Calculated properties

Within r²SCAN, marcasite OsN₂ is found to have a cell volume (Z = 2) of 54.81 Å³ and a volume per atom of 9.135 Å³.
TiFeBiSrO₆ (No. 7) was studied in r²SCAN, where its unit-cell volume (Z = 2) equals 246.4 Å³.
Within PET-OMat-S+D3(BJ) (machine-learned potential), LuSI (No. 166) is found to have a volume of the unit cell (hexagonal axes) of 521.8 Å³ and a number of atoms in the cell of 18.
PdNiLaAs₂ (No. 119) was studied in MACE-MPA-0 (machine-learned potential), where its unit cell volume equals 186.1 Å³, its number of atoms in the cell equals 10 and its volume per atom equals 18.61 Å³.
BiSb3Si4O14 (R-3m) was studied in MACE-MPA-0+D3(BJ) (machine-learned potential), where its conventional cell volume (hexagonal axes, Z = 3) equals 708.6 Å³.
Within PBEsol, OsTaLiSi (No. 216) is found to have a volume of the conventional unit cell (16 atoms) of 218.5 Å³.
Pb2VO4 (I4/mmm) was studied in rMS-RPBEl, where its cell volume (14 atoms) equals 194.0 Å³.
Ga₂SiGeO₆ (No. 157) was studied in SevenNet-0 (machine-learned potential), where its unit cell volume (10 atoms) equals 126.2 Å³.
Within r²SCAN+rVV10, NiSe2 (Fd-3m) is found to have a conventional cell volume (48 atoms) of 937.9 Å³.
Within HSE06, MnAuPt₆ (No. 225) (remark: not the ground state) is found to have a volume of the conventional unit cell of 495.6 Å³ and a number of formula units Z of 4.
CaMg₃O₄ (No. 65) was studied in r²SCAN, where its unit cell volume (16 atoms) equals 167.1 Å³.
Within HSE06, Sc₄AsTe₂Se₂ (No. 12) is found to have a volume of the conventional unit cell (Z = 2) of 438.9 Å³ and a volume per atom of 24.38 Å³.
Within r²SCAN+rVV10, SiB₂CS₂ (No. 166) is found to have a volume of the conventional unit cell (hexagonal axes, 36 atoms) of 458.6 Å³ and a volume per atom of 12.74 Å³.
Within r²SCAN, Na2BaSnS4 (I-42d) is found to have a unit-cell volume (Z = 4) of 822.1 Å³.
Within MACE-MPA-0 (machine-learned potential), NbTaK₂O₆ (No. 225) is found to have a unit-cell volume of 528.8 Å³ and a number of atoms in the cell of 40.
Within PBEsol, Sr2Rh (Fm-3m) is found to have a unit cell volume of 376.7 Å³, a number of atoms in the cell of 12 and a volume per atom of 31.39 Å³.